Simulation summary

1. Y-Pt-Au-Ga compound Y2Pt4AuGa3 (space group P-4m2): r2SCAN spectral extent of optical hyperbolicity 0.00 eV, average interband dielectric loss factor ε″ over the 800–2500 nm band 44
2. tantalum copper germanide Ta2Cu3Ge (space group P63/mmc): r2SCAN spectral extent of optical hyperbolicity 0.00 eV, average interband dielectric loss factor ε″ over the 800–2500 nm band 40
3. Ca-Y-Pt compound CaYPt (space group C2/m): r2SCAN spectral extent of optical hyperbolicity 0.00 eV, average interband dielectric loss factor ε″ over the 800–2500 nm band 30
4. Sc-Zr-Rh compound Sc4ZrRh5 (space group P4/mmm): r2SCAN spectral extent of optical hyperbolicity 0.00 eV, average interband dielectric loss factor ε″ over the 800–2500 nm band 34
5. Sr2CuAl (space group Amm2): r2SCAN spectral extent of optical hyperbolicity 0.18 eV, average interband dielectric loss factor ε″ over the 800–2500 nm band 24
6. Mg-Pd-Al compound MgPd5Al6 (space group Cmmm): r2SCAN spectral extent of optical hyperbolicity 0.00 eV, average interband dielectric loss factor ε″ over the 800–2500 nm band 22
7. scandium palladium germanide Sc2PdGe (space group P21/m): r2SCAN spectral extent of optical hyperbolicity 0.00 eV, average interband dielectric loss factor ε″ over the 800–2500 nm band 35
8. La-Ag-Ga compound LaAg4Ga8 (space group I4/mmm): r2SCAN spectral extent of optical hyperbolicity 0.00 eV, average interband dielectric loss factor ε″ over the 800–2500 nm band 69
9. ordered BiSb0.5As0.5 (space group R-3m): r2SCAN+rVV10 spectral extent of optical hyperbolicity 0.00 eV, average interband dielectric loss factor ε″ over the 800–2500 nm band 211
10. lanthanum nickel germanide La3Ni3Ge2 (space group Cmcm): r2SCAN spectral extent of optical hyperbolicity 0.00 eV, average interband dielectric loss factor ε″ over the 800–2500 nm band 38
11. BaMg6Ag2 (space group P4/mmm): r2SCAN spectral extent of optical hyperbolicity 0.00 eV, average interband dielectric loss factor ε″ over the 800–2500 nm band 42
12. Sc-Ag-Au compound Sc4Ag3Au (space group P4/mmm): r2SCAN spectral extent of optical hyperbolicity 0.00 eV, average interband dielectric loss factor ε″ over the 800–2500 nm band 16
13. Cr-Zn compound CrZn8 (space group I4/mmm): r2SCAN spectral extent of optical hyperbolicity 0.00 eV, average interband dielectric loss factor ε″ over the 800–2500 nm band 53
14. Ba-Zn-Ga compound BaZnGa (space group P-6m2): r2SCAN spectral extent of optical hyperbolicity 0.04 eV, average interband dielectric loss factor ε″ over the 800–2500 nm band 25
15. Ca2NiZn (space group P21/m): r2SCAN spectral extent of optical hyperbolicity 0.00 eV, average interband dielectric loss factor ε″ over the 800–2500 nm band 26
16. Mg2Ag2Ga (space group Cmc21): r2SCAN spectral extent of optical hyperbolicity 0.00 eV, average interband dielectric loss factor ε″ over the 800–2500 nm band 60